Simulation summary

Q: What does r2SCAN give for ordered AlP<sub>0.5</sub>Sb<sub>0.5</sub> (space group #26) (+0.5% (001) biaxial strain)?
A: The lowest optical phonon at the zone centre (negative if imaginary) is 58.74 cm⁻¹, the mean lattice thermal conductivity at 300 K is 31.38 W/(m K) and the mean lattice thermal conductivity at 300 K with a single isotope of each element is 31.90 W/(m K).

Q: What does r2SCAN+U give for MnScHf<sub>2</sub>O<sub>5</sub>N (space group #157)?
A: The formation energy is -3.02 eV per atom.

Task: estimate the r2SCAN+rVV10 result for Ba<sub>2</sub>CdO<sub>2</sub>Br<sub>2</sub> (space group #12).
Answer: quadrupole coupling size (Br) 22.4 MHz and highest NQR line (Br) 11.2 MHz

Q: What does r2SCAN+rVV10 give for CsLiBe<sub>2</sub>I<sub>3</sub>Br<sub>3</sub> (space group #1)?
A: The formation energy is -1.25 eV per atom.

Task: estimate the r2SCAN result for Sc<sub>4</sub>HfPt<sub>5</sub> (space group #123).
Answer: nearest neighbours (Hf–Pt) 2.82 Å and nearest neighbours (Sc–Pt) 2.83 Å

Task: estimate the HSE06 result for Ni12Pd2Ge7 (space group P-6).
Answer: calculated band gap 0.00 eV

Q: What does r2SCAN give for LaRhP<sub>2</sub> (space group #166)?
A: The sunlight absorbed by an opaque piece is 50 %, the daylight through a 10 nm film is 26 %, the width of hyperbolic range is 0.00 eV and the mean interband ε2 from 800 to 2500 nm is 26.

Task: estimate the r2SCAN+rVV10 with HSE06 band edges result for B on Si's site in orthorhombic SiS2 (space group Ibam) (remark: further charges may be stable).
Answer: zero phonon line (electron capture at charge 0) 2.57 eV, relaxation energy (electron capture at charge 0) 0.17 eV, emission peak if radiative (electron capture at charge 0) 2.40 eV and emission width at 300 K (electron capture at charge 0) 0.22 eV

Q: What does r2SCAN give for VW<sub>4</sub>Mo (space group #12) (remark: metallic, and in good metals electrons carry most of the heat)?
A: The bulk over shear modulus is 2.14, the longitudinal sound speed is 5.47 km/s, the transverse sound speed is 2.94 km/s, the mean sound speed is 3.28 km/s, the Debye temperature is 392 K and the minimum lattice thermal conductivity is 1.0 W/(m K).

Task: estimate the GFN1-xTB (tight binding) result for InGa<sub>3</sub>P<sub>3</sub>As (space group #156).
Answer: lowest optical phonon at the zone centre (negative if imaginary) 44.37 cm⁻¹

Q: What does r2SCAN with HSE06 band edges give for interstitial H in PbAs2O6 (space group P-31m) (in the growth that favours it most)?
A: The formation energy with Fermi level at valence band top (charge +1) is -0.71 eV and the formation energy with Fermi level at valence band top (charge -1) is 5.21 eV.

Q: What does HSE06 + SOC give for InAs/InAs0.5P0.5 on GaSb(001)?
A: The electron barrier from the first layer into the second is 0.230 eV, the hole barrier from the first layer into the second is 0.117 eV, the calculated first layer's gap is 0.263 eV and the calculated second layer's gap is 0.610 eV.

Q: What does r2SCAN+U give for MgTi<sub>2</sub>O<sub>4</sub> (space group #1)?
A: The largest spin moment within a sphere is 0.68 μB.

Q: What does r2SCAN give for CaCu6As2 (space group P4/mmm) (remark: metallic, and in good metals electrons carry most of the heat)?
A: The bulk over shear modulus is 3.54, the longitudinal sound speed is 4.06 km/s, the transverse sound speed is 1.84 km/s, the mean sound speed is 2.07 km/s, the Debye temperature is 249 K and the minimum lattice thermal conductivity is 0.70 W/(m K).

Q: What does r2SCAN+rVV10 give for a film of cubic Ag(110) on orthorhombic Cu<sub>3</sub>AsS<sub>4</sub>(010) (remark: this method failed a lab check: work of separation)?
A: The work of separation is 1.17 J/m².

Task: estimate the HSE06 result for N on O's site next to interstitial H in α-Al2O3 (space group R-3c) (remark: N_O–H_i(+4) may not be converged; the host may rearrange around N_O–H_i(+4)).
Answer: transition level above valence band (+4/+2) 0.63 eV and transition level below conduction band (+4/+2) 7.48 eV

Q: What does r2SCAN+rVV10 give for HgSe (space group Pm-3n)?
A: The mean Bader charge (Hg) is 0.44 e and the mean Bader charge (Se) is -0.44 e.

Task: estimate the r2SCAN result for La<sub>2</sub>AgAl<sub>5</sub> (space group #63).
Answer: states at the Fermi level per eV per atom of its element (La 5d) 1.03, states at the Fermi level per eV per atom of its element (La 4f) 0.092, states at the Fermi level per eV per atom of its element (Ag 4d) 0.074 and states at the Fermi level per eV per atom of its element (Al 3p) 0.28

Task: estimate the r2SCAN result for SrSiO3 (space group Pna21) (at 300 K).
Answer: cubic forces at classical thermal displacements percent of harmonic 14, four phonon percent of heat carrying phonons scattering 14 and tunnelling percent of conductivity 7

Task: estimate the r2SCAN result for La<sub>2</sub>ZnS<sub>4</sub> (space group #11).
Answer: density 4.71 g/cm³

Task: estimate the r2SCAN result for Ni<sub>2</sub>CuAl (space group #225).
Answer: net magnetic moment 0.08 μB per atom

Task: estimate the r2SCAN+U+rVV10 result for Tl2FeCl4 (space group P21).
Answer: nearest neighbours (Fe–Cl) 2.28 Å and nearest neighbours (Tl–Cl) 3.15 Å

Task: estimate the r2SCAN result for Na<sub>3</sub>SmDy<sub>2</sub>S<sub>6</sub> (space group #12).
Answer: volume 22.9 Å³ per atom

Task: estimate the r2SCAN result for BaPt<sub>2</sub>S<sub>4</sub> (space group #11) (T/K = 300).
Answer: median speed (heat carriers along the worst direction) 1.3 km/s and median lifetime (heat carriers along the worst direction) 28 ps

Task: estimate the r2SCAN result for Au8Zn2Si (space group Immm).
Answer: interband ε2 (3 eV) 8.2 and interband ε2 (5 eV) 4.9

Task: estimate the r2SCAN+rVV10 result for CaNi (space group R-3m).
Answer: elastic constant (C11) 87.6 GPa, elastic constant (C12) 28.5 GPa, elastic constant (C13) 13.7 GPa, elastic constant (C33) 48.1 GPa, elastic constant (C44) 7.6 GPa and elastic constant (C14) 3.2 GPa

Q: What does r2SCAN give for CaPd5As2 (space group Immm)?
A: The permittivity at 633 nm (ε1) is -1.3 and the permittivity at 633 nm (ε2) is 15.

Task: estimate the r2SCAN50 result for As<sub>4</sub>Se<sub>5</sub> (space group #11).
Answer: calculated smallest direct gap 4.380 eV

Task: estimate the PBEsol result for Ti<sub>2</sub>NbAl<sub>9</sub> (space group #69).
Answer: formation energy -0.42 eV per atom

Task: estimate the r2SCAN result for Co<sub>4</sub>ZnGe<sub>2</sub> (space group #166).
Answer: states at the Fermi level 0.43 per eV per atom

Task: estimate the r2SCAN shifted to the HSE06 gap result for PtSnSe (space group #29).
Answer: refractive index at long wavelengths 4.37, electronic permittivity 19.1, refractive index at 589 nm 4.90, birefringence at long wavelengths 0.058, birefringence at 589 nm 0.240 and onset of direct absorption at 1 per μm 1.25 eV

Q: What does optB88-vdW give for L12 TiAl<sub>3</sub> (space group #221)?
A: The formation energy is -0.37 eV per atom.
Experiment gives TiAl3 (I4/mmm) a formation enthalpy of -34 kcal/mol.